1. 4H-ZnSe (P63mc), at 300 K: r²SCAN lattice thermal conductivity (a) 16 W/(m K), lattice thermal conductivity (b) 16 W/(m K), lattice thermal conductivity (c) 15 W/(m K) [expt.: ZnSe (F-43m): thermal conductivity 19 W/(m K) (300 K, lattice part), thermal conductivity 18 W/(m K) (300 K, CVD material)]
2. ZnNiPt₂O₆ (Cmmm, orthorhombic), absolute temperature 600 K: r2SCAN+U lattice thermal conductivity (a) 10 W/(m K), lattice thermal conductivity (b) 8.0 W/(m K), lattice thermal conductivity (c) 14 W/(m K)
3. keutschite (AgCu₂AsS₄), absolute temperature 300 K: r²SCAN lattice thermal conductivity 1.2 W/(m K), isotopically pure lattice thermal conductivity 1.2 W/(m K), lattice thermal conductivity in 100 nm grains 0.91 W/(m K), lattice thermal diffusivity 0.61 mm²/s, isochoric heat capacity 1.96 MJ/(m³ K), heat capacity weighted anharmonic linewidth percent of frequency 4.3
4. Ba₂MnNbO₆ (C2/c, monoclinic), absolute temperature 300 K: r2SCAN+U lattice thermal conductivity 5.6 W/(m K), isotopically pure lattice thermal conductivity 5.6 W/(m K), lattice thermal conductivity in 100 nm grains 3.6 W/(m K), lattice thermal diffusivity 2.2 mm²/s, isochoric heat capacity 2.52 MJ/(m³ K), heat capacity weighted anharmonic linewidth percent of frequency 1.9